Computed values

| Crystal | Symmetry | Case | Method | Vacuum work function [eV] |
|---|---|---|---|---|
| As2BaCu6 | P4/mmm | (100) surface, top layer BaCu3, then Cu3As2 | r2SCAN meta-GGA | 3.17 |
| Y6In2N | Fm-3m | (110) surface, ending in 2 Y over Y2In2N | r2SCAN meta-GGA | 3.18 |